{"compound": "LaSc2Ga2", "space_group": "I4/mmm, tetragonal", "method": "r²SCAN", "unit-cell volume (10 atoms) [Å³]": 242.1, "volume per atom [Å³]": 24.21}
{"compound": "orthorhombic ZnSnN2", "space_group": "Pna21", "method": "HSE06", "unit-cell volume (16 atoms) [Å³]": 215.4}
{"compound": "Mn2TlAs2", "space_group": "I4/mmm, tetragonal", "method": "r²SCAN", "unit-cell volume [Å³]": 222.6, "number of formula units Z": 2, "volume per atom [Å³]": 22.26}
{"compound": "MgTa2O6", "space_group": "Amm2", "method": "GGA-PBEsol", "unit-cell volume [Å³]": 308.0, "number of formula units Z": 2, "volume per atom [Å³]": 17.11}
{"compound": "PdPtAg2Cd4", "space_group": "P4/mmm, tetragonal", "method": "r2SCAN+rVV10", "unit-cell volume (8 atoms) [Å³]": 140.3}
{"compound": "MgAuAl", "space_group": "F-43m", "method": "MACE-MPA-0 (machine-learned potential)", "unit-cell volume (12 atoms) [Å³]": 242.8}
{"compound": "Rb3La2PuTe6", "space_group": "C2/m, monoclinic", "method": "r2SCAN+rVV10", "unit-cell volume [Å³]": 955.9, "number of atoms in the cell": 24, "volume per atom [Å³]": 39.83}
{"compound": "GePb6C6Sn", "space_group": "R3m", "method": "GGA-PBEsol", "unit-cell volume (hexagonal axes) [Å³]": 824.5, "number of formula units Z": 3, "volume per atom [Å³]": 19.63}
{"compound": "Ni14IrZn5N4", "space_group": "P4/m, tetragonal", "method": "r²SCAN", "unit-cell volume (Z = 1) [Å³]": 254.9}
{"compound": "Ti6Ni7", "space_group": "R-3m, rhombohedral", "method": "r2SCAN+rVV10", "unit-cell volume (hexagonal axes) [Å³]": 501.4, "number of atoms in the cell": 39, "volume per atom [Å³]": 12.86}
{"compound": "InSb3N2As2", "space_group": "P3m1, trigonal", "method": "PET-MAD-S 1.6 (machine-learned potential)", "unit-cell volume [Å³]": 220.4, "number of atoms in the cell": 8, "volume per atom [Å³]": 27.54}
{"compound": "tetragonal BTO", "method": "rigid-ion Morse (force field)", "remark": "doubtful", "unit-cell volume [Å³]": 64.12, "number of formula units Z": 1}
{"compound": "Mg2SiO4", "space_group": "Fd-3m", "method": "r²SCAN", "unit-cell volume [Å³]": 523.6, "number of formula units Z": 8}
{"compound": "Hf2NiP", "space_group": "P21/m", "method": "MACE-MPA-0 (machine-learned potential)", "unit-cell volume [Å³]": 129.1, "number of atoms in the cell": 8}
{"compound": "HgZnSiTe4", "space_group": "I-4", "method": "GGA-PBE", "unit-cell volume (Z = 2) [Å³]": 468.5}
{"compound": "Sr2Pt4Ga3Si", "space_group": "P-4m2, tetragonal", "method": "r²SCAN", "unit-cell volume (Z = 1) [Å³]": 194.3}